First-principles data

Formula; Space group; Method; Result
Y4GaInSb6; Cm; MACE-MPA-0 (machine-learned potential); "volume of the conventional unit cell (24 atoms) 853.7 Å³; volume per atom 35.57 Å³"
Al5Cu3; Cmm2; r2SCAN; volume of the conventional unit cell (16 atoms) 223.1 Å³
Ta4TbC5; R-3m; r2SCAN; "volume of the conventional unit cell (hexagonal axes, Z = 3) 357.0 Å³; volume per atom 11.90 Å³"
Cr2K2B2O7; P1; PBE+U; "volume of the conventional unit cell 395.7 Å³; number of atoms in the cell 26"
Al2Ga2Y3N7; R3m; HSE06; "volume of the conventional unit cell (hexagonal axes) 470.4 Å³; number of atoms in the cell 42; volume per atom 11.20 Å³"
RbCs2SbF6; Fm-3m; PET-MAD-S 1.6 (machine-learned potential); "volume of the conventional unit cell (40 atoms) 905.9 Å³; volume per atom 22.65 Å³"
Y2Ru3; Cmce; r2SCAN; "volume of the conventional unit cell 399.6 Å³; number of formula units Z 4"
Lu2MgSiSe6; R-3; r2SCAN; "volume of the conventional unit cell (hexagonal axes) 721.4 Å³; number of formula units Z 3; volume per atom 24.05 Å³"
jacutingaite-type HgPd2Se3; -; PBE; "volume of the conventional unit cell 262.2 Å³; number of atoms in the cell 12; volume per atom 21.85 Å³"
CaAlGa3O7; P1; CHGNet 0.3.0 (machine-learned potential); volume of the conventional unit cell (24 atoms) 329.0 Å³
NbMn2GaC2; P63/mmc; r2SCAN; "volume of the conventional unit cell (12 atoms) 137.3 Å³; volume per atom 11.44 Å³"
copper aluminum ditelluride; Pmn21; B1WC; "volume of the conventional unit cell 215.0 Å³; number of atoms in the cell 8"
Rh7Si; Pmm2; r2SCAN; "volume of the conventional unit cell (8 atoms) 108.6 Å³; volume per atom 13.58 Å³"
Tl2ZnMgCs2F8; Amm2; r2SCAN; volume of the conventional unit cell (28 atoms) 501.0 Å³
hcp tin; -; PBE; "volume of the conventional unit cell 55.28 Å³; number of atoms in the cell 2; volume per atom 27.64 Å³"
NaRaP3O9·3H2O; P-1; r²SCAN0; volume of the conventional unit cell (Z = 2) 556.6 Å³
Os2Na2K4O11; P4mm; r2SCAN; volume of the conventional unit cell (Z = 1) 285.2 Å³
Sc4SnS2; R-3m; r2SCAN; "volume of the conventional unit cell (hexagonal axes) 433.9 Å³; number of formula units Z 3"
WHf4; I4/m; PBEsol; "volume of the conventional unit cell 202.0 Å³; number of formula units Z 2"
GaNa2F5; Cmcm; r2SCAN; "volume of the conventional unit cell 457.9 Å³; number of formula units Z 4"
BiZnP; I212121; PBEsol; "volume of the conventional unit cell 273.3 Å³; number of formula units Z 4; volume per atom 22.77 Å³"
In2GaSb3; I-4m2; MACE-MPA-0 (machine-learned potential); volume of the conventional unit cell (12 atoms) 407.0 Å³
GST124; I-4m2; PET-MAD-S 1.6 (machine-learned potential); "volume of the conventional unit cell (Z = 2) 445.2 Å³; volume per atom 31.80 Å³"
NbTa3C4; I4/mmm; PET-OMAD-S (machine-learned potential); "volume of the conventional unit cell 175.4 Å³; number of atoms in the cell 16; volume per atom 10.96 Å³"
NbTa2C3; P-3m1; PET-OMat-S (machine-learned potential); volume of the conventional unit cell (6 atoms) 67.80 Å³
Zn2MgO3; I4/mmm; r2SCAN; "volume of the conventional unit cell (Z = 2) 115.3 Å³; volume per atom 9.612 Å³"
SnPbI6; R3; PBE+D3(BJ); "volume of the conventional unit cell (hexagonal axes, Z = 3) 981.1 Å³; volume per atom 40.88 Å³"
RuNb5Ge2; P-4m2; PBEsol; volume of the conventional unit cell (Z = 1) 127.8 Å³
rock salt scandium bismuthide; -; PET-OMat-S (machine-learned potential); "volume of the conventional unit cell 220.4 Å³; number of formula units Z 4"
half-Heusler CdNaAs; -; WC; "volume of the conventional unit cell 279.0 Å³; number of atoms in the cell 12"
AuRb2As; Cmcm; r2SCAN; volume of the conventional unit cell (16 atoms) 527.1 Å³
Au2MgS4; I41/a; r2SCAN; "volume of the conventional unit cell 542.7 Å³; number of atoms in the cell 28"